Simulation summary

We ran r2SCAN on K3NbO9P2 (space group P21/c) and found that its mean Bader charge (K) is 0.88 e, its mean Bader charge (Nb) is 2.89 e, its mean Bader charge (P) is 3.86 e and its mean Bader charge (O) is -1.47 e.
When MgPd9Sb2 (space group P4/mmm) is calculated with r2SCAN, the mean Bader charge (Mg) is 1.61 e, the mean Bader charge (Pd) is -0.33 e and the mean Bader charge (Sb) is 0.70 e.
When In2SiSe3 (space group P-1) is calculated with r2SCAN+rVV10, the mean electron mass is 0.56 electron masses.
When Sr3Ce2PuN6 (space group C2/m) is calculated with r2SCAN, the energy above hull is 7 meV/atom, the cohesive energy is 5.14 eV/atom, the density is 7.11 g/cm³ and the formation energy with spin-orbit coupling is -1.383 eV/atom.
When CoZn2O4 (space group P4122) is calculated with r2SCAN+U and HSE06, the electronic permittivity is 5.90, the ionic permittivity is 6.29, the refractive index is 2.43, the birefringence is 0.065, the reflectance below the gap is 0.174 and the electronic polarisability is 10.4 Å³ per formula unit.
We ran r2SCAN on double perovskite tricalcium tungstate(10-2) surface (remark: perhaps lowered by a distortion) and found that its surface energy is 1.14 J/m².
We ran HSE06 with spin–orbit coupling on the ZnS0.6875Te0.3125–ZnSe heterointerface (substrate: ZnSe(001)) and found that its calculated second layer's gap is 2.32 eV.
We ran r2SCAN on LuRbP2S6 (space group P-1) and found that its hole mass (at 15° from [10−1]) is 1.5 m_e, its hole mass (at 23° from the normal to the bc plane) is 1.7 m_e and its hole mass (at 10° from b) is 7.9 m_e.
When Mg2Li2RbF7 (space group I4/mmm) is calculated with r2SCAN, the hole mass (in the ab plane) is 2.3 m_e.
When Ag5Mg (space group P-62m) is calculated with r2SCAN, the elastic constant (C11) is 138 GPa, the elastic constant (C12) is 83.4 GPa, the elastic constant (C13) is 58.9 GPa, the elastic constant (C33) is 156 GPa and the elastic constant (C44) is 23.0 GPa.
We ran r2SCAN+rVV10 on P6/mmm LaCu2(10-11) on I4/mmm WSi2(101) and found that its work of separation is 2.82 J/m², its shortest distance across is 2.23 Å and its contact potential is -2.01 eV.
When As on Al's site in amorphous Al2SiO5 (mean over sites, Fermi level at the valence band's top, against black As and fcc Al) is calculated with r2SCAN (remark: the same calculation in HSE06 failed its lab check; a learned potential made the glass), the formation energy (charge +2) is 3.89 eV, the formation energy (charge +1) is 5.25 eV, the formation energy (charge 0) is 6.07 eV and the formation energy (charge -1) is 9.79 eV.
When Li4Cs2Br5Cl (space group I-42m) is calculated with HSE06+BSE, the binding energy of the lowest direct exciton is 0.744 eV, the energy of the lowest bright exciton is 5.079 eV and the refractive index at 589 nm with excitons is 1.836.
We ran r2SCAN on C6H8N10 (space group P21/c) and found that its electronic permittivity by r2SCAN is 2.96.
We ran PBEsol on LiNbO3-type magnesium metasilicate and found that its hole mass (harmonic mean over directions) is 1.777 m_e, its shear modulus (Hill average) is 147.7 GPa, its Young's modulus (Hill average) is 365.2 GPa, its elastic constant C11 is 471.0 GPa and its elastic constant C12 is 157.1 GPa. As measured, MgSiO3 (bridgmanite, Pnma) has a shear modulus of 184.2 GPa. As measured, MgSiO3 (phase not stated) has a Young's modulus of 90 GPa (ceramic).
We ran r2SCAN on GaAg6Mg (space group P4/mmm) and found that its electrons per atom (filled shells, Ag 4d) is 9.8, its band centre from the Fermi level (filled shells, Ag 4d) is -5.13 eV, its electrons per atom (filled shells, Ga 4s) is 1.5, its band centre from the Fermi level (filled shells, Ga 4s) is -6.40 eV, its electrons per atom (filled shells, Ga 4p) is 2.8 and its band centre from the Fermi level (filled shells, Ga 4p) is -3.20 eV.
We ran r2SCAN+rVV10 on C10H6Te2 (space group P-1) and found that its electron mass (at 18° from a) is 1.1 m_e, its electron mass (at 18° from the normal to the ac plane) is 2.5 m_e and its electron mass (at 4° from the normal to the ab plane) is 9.2 m_e.
We ran r2SCAN on Cm (space group Fm-3m) and found that its volume is 31.2 Å³ per atom.
When C23H16S (space group P-1) is calculated with r2SCAN+rVV10, the calculated least direct gap is 2.44 eV.
When C6H4N2S2 (space group P21/c) is calculated with r2SCAN+rVV10, the electrons per atom (filled shells, S 3p) is 3.8 and the band centre from the valence band top (filled shells, S 3p) is -3.62 eV.
When a GaTe/SnS2 heterobilayer is calculated with r2SCAN+rVV10 with HSE06 band edges, the electron barrier from the lower sheet into the upper is 1.361 eV.
We ran r2SCAN on Pt4Mg2Si3 (space group Cmce) and found that its field gradient Vzz (Mg) is -1.48 ×10²¹ V/m², its field gradient's asymmetry (Mg) is 0.17, its quadrupole coupling size (Mg) is 7.12 MHz and its highest NQR line (Mg) is 2.12 MHz.
When In2Mg2Te5 (space group P-3m1) is calculated with Boltzmann equation in r2SCAN+rVV10, the share of the lattice thermal conductivity that is tunnelling between modes at 300 K by the Boltzmann equation in r2SCAN is 6.54 %, the ratio of the best direction's lattice thermal conductivity to the worst's at 300 K by the Boltzmann equation in r2SCAN is 3.53, the lattice thermal conductivity in its worst direction at 300 K by the Boltzmann equation in r2SCAN is 0.62 W/(m K), the mean width of the phonons, as a share of their frequency, at 300 K by the Boltzmann equation in r2SCAN is 5.20 % and the mean lattice thermal conductivity in r2SCAN (with dispersion forces for layers and chains) at 300 K is 1.67 W/(m K).
When CuNa2AsS4 (space group I-42m) is calculated with r2SCAN, the lowest optical phonon at the zone centre (negative if imaginary) is 74.93 cm⁻¹.